Computed values

Q: What does GGA-PBE give for K3Co2O3(PO4) [No. 1]?
A: The cell volume V is 220.6 Å³ and the number of formula units Z is 1.

Q: What does GGA-PBEsol give for Nb6WAl [No. 65]?
A: The cell volume V is 272.1 Å³ and the number of formula units Z is 2.

Task: estimate the GGA-PBEsol result for wurtzite GeC [P63mc].
Answer: cell volume V (4 atoms) 47.47 Å³ and volume per atom 11.87 Å³

Task: estimate the PBE+D3(BJ) result for 1T-NbS2 [No. 164].
Answer: cell volume V (3 atoms) 54.79 Å³

Task: estimate the N12 result for Zr3MoSe6 [No. 148].
Answer: cell volume V (hexagonal axes) 627.8 Å³, number of atoms in the cell 30 and volume per atom 20.93 Å³

Q: What does r²SCAN+SOC give for Pd2Al [C2/m]?
A: The cell volume V is 175.9 Å³ and the number of atoms in the cell is 12.

Q: What does r2SCAN meta-GGA give for CoRh3As4P4 [No. 1]?
A: The cell volume V is 189.2 Å³ and the number of atoms in the cell is 12.

Task: estimate the r²SCAN+rVV10 result for K2ThP2 [No. 164].
Answer: cell volume V 147.0 Å³, number of atoms in the cell 5 and volume per atom 29.40 Å³

Q: What does r2SCAN meta-GGA give for Cu2FeGeSe4 [I-42m]?
A: The cell volume V (Z = 2) is 346.4 Å³.

Task: estimate the r2SCAN meta-GGA result for KTi4C3O2 [No. 166].
Answer: cell volume V (hexagonal axes) 329.7 Å³ and number of formula units Z 3

Q: What does PET-OMat-S (machine-learned potential) give for Na [No. 229]?
A: The cell volume V is 73.87 Å³, the number of atoms in the cell is 2 and the volume per atom is 36.94 Å³.

Q: What does vdW-DF3-opt2 give for Bi3S4 [No. 166]?
A: The cell volume V (hexagonal axes) is 547.0 Å³ and the number of atoms in the cell is 21.

Q: What does PET-OMat-S (machine-learned potential) give for Ti3MoCu2 [No. 164]?
A: The cell volume V (Z = 1) is 89.28 Å³.

Task: estimate the r2SCAN meta-GGA result for Pb5Te3SSe [Cm].
Answer: cell volume V 645.2 Å³ and number of atoms in the cell 20

Q: What does r²SCAN+rVV10 give for RbIn2TaBr8 [No. 10]?
A: The cell volume V (12 atoms) is 409.1 Å³.

Task: estimate the PET-OMAD-S (machine-learned potential) result for ordered Hf0.5Zr0.5Mo2O8 [No. 6].
Answer: cell volume V (22 atoms) 394.3 Å³